{"compound": "Ba2CuSi2O7", "space_group": "#113", "system": "(2 0 1) face, top layer O (out of SiO), then a half-occupied layer of O, a half-occupied layer of O, SiO, Si (out of SiO) and 2 Ba, from the bulk band edges", "method": "DFT-r2SCAN", "E_vac − E_VBM [eV]": 6.4}